Q: What does hybrid DFT (HSE06) give for KLa2AgTe4 (P21/c)?
A: The calculated E_g^dir is 2.04 eV and the calculated energy gap including spin-orbit interaction is 1.71 eV.

Task: estimate the r2SCAN+rVV10 result for a TaC (100) contact to single-layer InSe.
Answer: W_ad (unrelaxed) 0.550 J/m², vertical separation d_z at the interface 3.07 Å, work function Φ of the contact 3.60 eV and shift of the vacuum level caused by the 2D overlayer 0.541 eV

Task: estimate the hybrid DFT (HSE06) result for Cs2NaScCl6 double perovskite (Fm-3m, cubic) (in the unit cell of Cs2NaTbCl6).
Answer: calculated energy band gap 5.54 eV

Q: What does DFT (PBEsol) give for hexagonal LiCaP (P63/mmc, hexagonal)?
A: The lowest zone-centre optic mode frequency (negative when imaginary) is 90.32 cm-1.

Task: estimate the r2SCAN with spin–orbit coupling result for monoclinic LiNbO2F2 (P21/c, monoclinic).
Answer: r2SCAN band gap with spin-orbit coupling 4.00 eV

Q: What does DFT (r2SCAN) give for rhombohedral Li2TaNbO6 (R3, rhombohedral)?
A: The hole Fröhlich polaron binding energy is 304 meV and the large-polaron binding energy for electrons is 327 meV.

Q: What does DFT (r2SCAN) give for orthorhombic BaSr5In6 (Cmmm, orthorhombic)?
A: The real dielectric function ε_1(633 nm) is -6.1 and the imaginary part of the dielectric function at 633 nm is 11.

Task: estimate the hybrid DFT (HSE06) result for monoclinic Ag2CdSnSTe3 (Cc, monoclinic).
Answer: calculated minimum vertical band gap 0.624 eV

Q: What does r2SCAN with HSE06 band edges give for O on F's site in BaSrCu2Se2F2 (P4mm)?
A: The trap level E_t − E_v (0/-) is 0.10 eV and the trap depth E_c − E_t (0/-) is 2.43 eV.

Task: estimate the DFT (r2SCAN) result for orthorhombic Ta3PtN (Pmmm, orthorhombic).
Answer: crystallographic density D_x 16.90 g/cm3, nearest-neighbor distance averaged over all atoms 2.269 Å, cell length a 2.986 Å, unit cell dimension b 4.237 Å, c-axis length 5.840 Å and mean bond length between the Ta site and its 2 nearest neighbours 2.108 Å

Task: estimate the r2SCAN with HSE06 band edges result for Ti3Cd on an amorphous Al2O3 substrate (remark: a learned potential made the glass; doubtful).
Answer: p-SBH 4.63 eV

Q: What does hybrid DFT (HSE06) give for rhombohedral SrNbF6 (R-3m, rhombohedral)?
A: The calculated energy band gap is 2.27 eV.

Q: What does r2SCAN+rVV10 give for monoclinic B6N6H10 (C2/c, monoclinic)?
A: The conduction-band effective mass is 1.90 m_0.

Q: What does SevenNet-l3i5 (machine-learned potential) give for monoclinic Ag2SbF8 (C2/m, monoclinic)?
A: The average volume per atom is 16.6 Å³ per atom.

Q: What does rev-vdW-DF2 give for trigonal Hf3TiSe5Te3 (P3m1, trigonal)?
A: The formation energy is -1.10 eV atom⁻¹.

Q: What does r2SCAN+rVV10 give for monoclinic Pb2ZnO2I2 (C2/m, monoclinic) (remark: without LO-TO splitting)?
A: The highest-frequency Γ mode without LO–TO splitting is 543 cm-1.

Task: estimate the hybrid DFT (HSE06) result for cubic SrAu4In (F-43m, cubic).
Answer: DOS near E_F (about ±0.2 eV) 0.496 states/eV per atom

Task: estimate the DFT (r2SCAN) result for tetragonal La2Pt6GeB (I4mm, tetragonal).
Answer: avg. Bader charge (La) 1.72 e, avg. Bader charge (Pt) -0.72 e, avg. Bader charge (Ge) 0.53 e and avg. Bader charge (B) 0.32 e

Task: estimate the r2SCAN+rVV10 result for a PdBi2 contact to single-layer PdS2.
Answer: W_ad (unrelaxed) 0.393 J/m², vertical separation d_z at the interface 3.101 Å, work function Φ of the contact 3.811 eV and shift of the vacuum level caused by the 2D overlayer 0.595 eV

Q: What does r2SCAN+rVV10 and r2SCAN give for rhombohedral CsDyS2 (R-3m, rhombohedral)?
A: The strongest IR peak position is 173 cm-1, the intensity of the strongest infrared line is 1111 km/mol, the total IR intensity is 1441 km/mol and the maximum polar-mode LO frequency ω_LO is 293 cm-1.

Q: What does DFT (r2SCAN) give for cubic Ba2Ge (Fm-3m, cubic)?
A: The formation energy is -0.60 eV atom⁻¹.

Task: estimate the r2SCAN+U result for rhombohedral Cs2Cu3IrF12 (R-3m, rhombohedral).
Answer: volume magnetization μ_0M 0.080 T

Q: What does DFT (r2SCAN) give for cubic Ti2VMo (Fm-3m, cubic)?
A: The intraband plasma frequency is 5.22 eV, the Fermi velocity v_F (rms) is 4.19 ×10⁵ m/s, the electrical resistivity times electron MFP is 8.35 ×10⁻¹⁶ Ω m² and the spin polarization of the current is 20 %.

Q: What does r2SCAN+rVV10 give for monoclinic C2H12F6N2Si (C2/c, monoclinic)?
A: The minimum N–H interatomic distance is 1.02 Å, the minimum H–C interatomic distance is 1.09 Å and the minimum Si–F interatomic distance is 1.68 Å.